Simulation summary

Compound	Space group	Method	Remark	Result
BaSrLaRuO6	#216	DFT-HSE06	not the ground state	magnetic moment per formula unit 3.0 μB
VS	#63	r²SCAN+D4	-	total magnetic moment 0.00 μB per formula unit
Be31CrO32	#8	DFT-r2SCAN	the magnetic order is undecided	magnetic moment 4.00 μB per formula unit
CsPaSe3	#221	r²SCAN+rVV10	-	magnetic moment 0.00 μB per formula unit
ErP	Fm-3m	DFT-PBEsol	not the ground state	magnetic moment 2.80 μB per formula unit
Ba2MgF6	#164	DFT-HSE06	-	net magnetic moment 0.00 μB/formula unit
Ge2MnTe4	#166	DFT-r2SCAN	other calculations of this phase find no net moment	magnetic moment 3.50 μB per formula unit
Ba2YbWO6	#2	r²SCAN+U	-	net magnetic moment 0.00 μB/formula unit
CdCrSnS4	#74	DFT-r2SCAN	-	net magnetic moment 2.36 μB per formula unit
V2Ru4GaSi	P42/mmc	LDA (VWN)	-	net moment 0.00 μB/formula unit
Zn4Ni2GeO8	I4/mmm	DFT-PBEsol	-	net magnetic moment 0.00 μB per formula unit
TiVSi4	#38	DFT-r2SCAN	-	net moment per formula unit 0.00 μB